First-principles data

Task: estimate the r2SCAN + spin-orbit coupling result for ordered Ba0.5Ca0.5Te2 (P4/nbm) (remark: The undoped crystal's own electrons and holes change the coefficient by 10 μV/K or more up to 10¹⁹ per cm³ at 600 K and up to 10¹⁹ at 900 K, and the second set's often at heavier doping and lower temperature too. Those values, of which some even have their sign reversed, hang on the gap, and on giving electrons and holes the same relaxation time. r2SCAN usually makes a gap too narrow. HSE06 gives these bands a gap of 0.80 eV).
Answer: relaxation-time-normalized electrical conductivity of the undoped crystal at 300 K 0.00049 ×10¹⁸ per Ω m s, relaxation-time-normalized electrical conductivity of the undoped crystal at 600 K 0.13 ×10¹⁸ per Ω m s and relaxation-time-normalized electrical conductivity of the undoped crystal at 900 K 1.0 ×10¹⁸ per Ω m s

Q: What does r2SCAN meta-GGA give for ZrCoNi (Imma)?
A: The density of electronic states at εF is 0.85 per eV per atom.